Simulation summary

According to PET-OMAD-S (machine-learned potential), monoclinic Cs2BaSn2S4 [C2/m] has a cell volume V of 583.1 Å³ and a number of formula units Z of 2. According to r2SCAN+rVV10, triclinic Cu2PF [P1] has a cell volume of 1060 Å³ and a number of atoms in the cell of 80. According to optB88-vdW, rhombohedral Al2GaAs3 [R3] has a cell volume (hexagonal axes, 36 atoms) of 855.0 Å³. According to DFT (PBE), fluorite-type lanthanum dihydride has a conventional cell volume of 181.5 Å³, a number of atoms in the cell of 12 and a volume per atom of 15.12 Å³. At the r2SCAN meta-GGA level, CdBiS2I [C2/m] shows a volume of the conventional unit cell of 550.7 Å³ and a number of atoms in the cell of 20. At the r2SCAN+U+rVV10 level, rhombohedral CsNi2SiAsO7 [R-3] shows a unit cell volume (hexagonal axes, 72 atoms) of 955.4 Å³. At the DFT (PBE) level, Hg4Zn4Se3STe4 [Pm] shows a cell volume V of 472.4 Å³ and a number of formula units Z of 1. According to BEEF-vdW, siderite (iron(II) carbonate) has a unit cell volume (hexagonal axes, Z = 6) of 306.6 Å³.